When In2BiTe4 (space group No. 87) is calculated with r²SCAN+rVV10, the M_tot per f.u. is 0.00 μ_B. We ran r²SCAN+U on NiTeO4 (space group P-421m) and found that its M_tot is 0.00 μB per formula unit. We ran HSE06 hybrid DFT on AlCd2CuTe4 (space group No. 121) and found that its magnetic moment per formula unit is 0.00 μB. We ran r2SCAN meta-GGA on In3ZnAsSe4 (space group No. 1) and found that its magnetic moment per formula unit is 0.00 μB.